Computed values

## orthorhombic B4 Ga1 Mg1 (Immm, #71)
MACE-MPA-0 (machine-learned potential) results
bulk modulus: 172 GPa

## MgCd3O4 (Pmmm), interstitial H
HSE06 hybrid DFT results
transition level ε(+1/0) measured from the VBM: 1.29 eV
transition level ε(+1/0) measured down from the CBM: 0.00 eV

## IrTe2 (C2/m)
r2SCAN meta-GGA results
DOS at E$_F$: 0.17 per eV per atom

## orthorhombic Al1 Ga1 Ni1 O4 (Imma, #74), at T = 300 K
r²SCAN+U results
50% thermal conductivity accumulation frequency: 88 cm-1
90% thermal conductivity accumulation frequency: 224 cm-1

## orthorhombic Al1 Ga1 In1 Sb3 (Imm2, #44), aluminum vacancy
r²SCAN+rVV10 with HSE06 band edges results
transition level ε(-2/-3) measured from the VBM: 0.57 eV
transition level ε(-2/-3) measured down from the CBM: 0.38 eV

## monoclinic F3 Hg1 In3 (P2$_1$/m, #11)
r²SCAN+rVV10 results
V/N: 21 A^3/atom

## rhombohedral Fe4 Mg1 Ti3 (R$\bar{3}$m, #166)
SevenNet-0 (machine-learned potential) results
V/N: 13 A^3/atom

## orthorhombic Mn10 Sc1 Si2 (Cmcm, #63)
r2SCAN meta-GGA results
magnetic moment at the Sc site: 0.14 μB

## CsTl2MoCl8 (P2/m)
r²SCAN+U+rVV10 results
ΔE$_f$: -1.2 eV atom⁻¹

## monoclinic Fe2 Ra1 Se3 (Pm, #6)
r²SCAN+rVV10 shifted to the HSE06 gap results
static index of refraction (electronic only): 2.71
ε$_∞$: 7.35
refractive index at 589 nm: 3.65
Δn(λ → ∞): 0.316
birefringence at 589 nm: 1.123
photon energy at which the direct absorption coefficient reaches 1 μm⁻¹: 2.09 eV

## P63/mmc LiO(10-10) on F-43m ZnSe(110)
r²SCAN+rVV10 results
work of separation: 0.18 J/m2
minimum distance across the interface d$_{min}$: 2.66 Å
potential step due to the interface dipole: -0.34 eV

## Ba4As2HBr (R-3m), +3% biaxial strain in the (0001) plane, other dimensions held
DFT (PBEsol) results
remark: doubtful
mean electronic dielectric constant ε$_∞$: 6.816
static refractive index n(0) averaged over directions: 2.611